DFT results

Formula, Symmetry, Case, Method, Remark, Result, experiment
In6NiSr, "P4/mmm, No. 123", -, r2SCAN meta-GGA, -, shear modulus 25.2 GPa; Young's modulus 65.5 GPa; Poisson ratio 0.30; density 6.96 g/cm³; hydrostatic bulk modulus 54.7 GPa; universal anisotropy index 0.16, -
Sc2S3, C2/m, holes, r2SCAN + SOC, -, Seebeck coefficient at 300 K (doping 1e+18 per cm³) 495 μV/K; Seebeck coefficient at 300 K (doping 1e+19 per cm³) 303 μV/K; Seebeck coefficient at 300 K (doping 1e+20 per cm³) 141 μV/K; Seebeck coefficient at 300 K (doping 1e+21 per cm³) 51 μV/K, -
(0001) Ta4GeC3 surface, "P63/mmc, No. 194", -, r2SCAN meta-GGA, -, surface energy 1.8 J/m2, -
ZnGeSiO5, "P21, No. 4", -, r2SCAN+rVV10, -, net magnetic moment 0.0 μB/atom, -
BaTe3O8, C2/c, holes, r2SCAN + SOC, -, Seebeck coefficient at 900 K (doping 1e+18 per cm³) 787 μV/K; Seebeck coefficient at 900 K (doping 1e+19 per cm³) 588 μV/K; Seebeck coefficient at 900 K (doping 1e+20 per cm³) 390 μV/K; Seebeck coefficient at 900 K (doping 1e+21 per cm³) 194 μV/K, -
LaSiTe3, "P21/c, No. 14", -, r2SCAN+rVV10, -, formation energy -1.0 eV/atom, -
InSc2N, "R-3m, No. 166", -1% uniaxial strain along [0001], MN15-L, -, density of states within about 0.2 eV of the Fermi level 0.476 states/eV per atom; mean Fermi velocity 4.941 10⁵ m/s, -
wolframite-type GaTaO4, P2/c, Ga on Ta's site, HSE06 hybrid DFT, further charges may be stable, transition level above valence band (-1/-2) 1.48 eV; transition level below conduction band (-1/-2) 3.70 eV, -
BaLaTi2O5, P4/mmm, -, r2SCAN+U, -, elastic constant (C11) 300 GPa; elastic constant (C12) 137 GPa; elastic constant (C13) 86.1 GPa; elastic constant (C33) 207 GPa; elastic constant (C44) 71.3 GPa; elastic constant (C66) 103 GPa, -
Cs2Rb2TeSe, Imma, -, vdW-DF, doubtful: it includes the strain energy of another functional's geometry, formation energy -1.3 eV/atom, -
In2Zn3O6, "P21/m, No. 11", -, HSE06 hybrid DFT, -, calculated band gap 2.4 eV, "In2Zn3O6 (lamellar, wurtzite-type ZnO slabs interspersed with InO3 lamella, R-3m): band gap 2.6 eV"
Zr2CoNi9, P4/mmm, -, r2SCAN + SOC, -, "orbital moments (spins along c, Co) 0.071 μB; orbital moments (spins along a, Co) 0.082 μB", -